orthorhombic ScVAs (Pnma) / r²SCAN / resistivity times mean free path along worst axis 44.7 ×10⁻¹⁶ Ω m²
amorphous Si3N4, Pd on Si's site, mean over sites / HSE06 (remark: this method failed its lab check in oxides; a learned potential made the glass) / effective correlation energy U (charge -2) 1.48 eV
ScAl3Ga2N6 (P3m1) / HSE06 / lowest optical phonon at the zone centre (negative if imaginary) 77.77 cm⁻¹
hexagonal lithium arsenide (Li₃As) (P6₃/mmc) / HSE06 + SOC / undoped carriers of each sign (600 K) 9.9e+14 per cm³ / undoped carriers of each sign (900 K) 6.6e+16 per cm³
tetragonal SrCoZn₂Ga (P4/mmm), (1 1 0) face, top layer SrCoGa, then 2 Zn / r²SCAN / work function 3.16 eV
triclinic C₂H₅KN₃O₄PS (P1̄), positive charge carriers (holes) / r2SCAN + SOC (remark: The holes are so heavy that they may hop rather than move in bands, which the calculation assumes) / highest power factor over relaxation time (300 K) 2.0 ×10¹⁰ W/(m K² s) / highest power factor over relaxation time (600 K) 1.5 ×10¹⁰ W/(m K² s) / highest power factor over relaxation time (900 K) 1.3 ×10¹⁰ W/(m K² s)
monoclinic Sr₂BiPtO₆ (C2/m) / HSE06 / calculated band gap 1.72 eV
orthorhombic Pd₂Sb (Cmc2₁) / r2SCAN + SOC (remark: The undoped crystal's own electrons and holes change the coefficient by 10 μV/K or more up to 10²¹ per cm³ at 300 K, up to 10²¹ at 600 K and up to 10²¹ at 900 K, and the second set's often at heavier doping and lower temperature too. Those values, of which some even have their sign reversed, hang on the overlap, and on giving electrons and holes the same relaxation time. HSE06 gives these bands no gap) / undoped Seebeck coefficient (a, 300 K) -1 μV/K / undoped Seebeck coefficient (a, 600 K) 2 μV/K / undoped Seebeck coefficient (a, 900 K) 5 μV/K / undoped Seebeck coefficient (b, 300 K) 4 μV/K / undoped Seebeck coefficient (b, 600 K) 11 μV/K / undoped Seebeck coefficient (b, 900 K) 19 μV/K
triclinic BaBi₂F₁₂ (P1̄) / r2SCAN+rVV10 / elastic constant (C44) 19.4 GPa / elastic constant (C55) 17.4 GPa / elastic constant (C66) 21.0 GPa / elastic constant (C14) -3.1 GPa / elastic constant (C15) 4.8 GPa / elastic constant (C16) -5.6 GPa
CuHf3N4 (Pm-3m) / AM05 / formation energy -1.32 eV/atom
monoclinic Hf₂Zr₂N₃ (C2/m) / r²SCAN / plasma frequency 4.07 eV / rms Fermi velocity 5.03 ×10⁵ m/s / resistivity times mean free path 15.8 ×10⁻¹⁶ Ω m² / lowest plasma frequency 3.63 eV / highest plasma frequency 4.62 eV / resistivity times mean free path along best axis 12.4 ×10⁻¹⁶ Ω m²
monoclinic HgZn₂Se₃ (C2) / r²SCAN / lowest optical phonon at the zone centre (negative if imaginary) 40.45 cm⁻¹ / mean lattice thermal conductivity at 300 K 1.843 W/(m K) / mean lattice thermal conductivity at 300 K with a single isotope of each element 1.856 W/(m K)